PET-OMat-S (machine-learned potential) predicts that TaV4WC6 in P-6, No. 174 has a unit cell volume of 118.1 Å³ and a number of atoms in the cell of 12. r²SCAN+rVV10 predicts that ordered In0.5Al0.5P in P-4m2, No. 115 has a unit cell volume of 91.12 Å³ and a number of atoms in the cell of 4. GGA-PBEsol gives MgGeN2 in P3m1, No. 156 a unit cell volume of 48.12 Å³ and a number of atoms in the cell of 4. r²SCAN+D3(BJ) gives LiH3N3C3Se3Cl in R3m, No. 160 a unit cell volume (hexagonal axes) of 739.9 Å³ and a number of atoms in the cell of 42. HSE06 predicts that low-temperature orthorhombic NaCN in Pmmn has a unit cell volume (6 atoms) of 97.20 Å³ and a volume per atom of 16.20 Å³. GGA-PBEsol gives HfZr4WN6 in P3m1, No. 156 a unit cell volume of 136.3 Å³, a number of formula units Z of 1 and a volume per atom of 11.36 Å³. PET-MAD-S 1.6+D3(BJ) (machine-learned potential) predicts that CaIn2Se4 in I-4, No. 82 has a unit cell volume of 400.3 Å³, a number of atoms in the cell of 14 and a volume per atom of 28.59 Å³. r²SCAN gives Pr(SH)2Br in P21/m a unit cell volume of 241.6 Å³ and a number of formula units Z of 2. HSE06 predicts that LuSc2ZnN in P4/mmm, No. 123 has a unit cell volume of 89.96 Å³ and a number of atoms in the cell of 5. r²SCAN+rVV10 gives Rb2TlAg2Br7 in I4/mmm a unit cell volume of 763.0 Å³ and a number of formula units Z of 2. LDA gives L12 ScIn3 a unit cell volume (Z = 1) of 84.76 Å³. r²SCAN gives RbNbO3 in P4mm, No. 99 a unit cell volume (Z = 1) of 81.05 Å³ and a volume per atom of 16.21 Å³.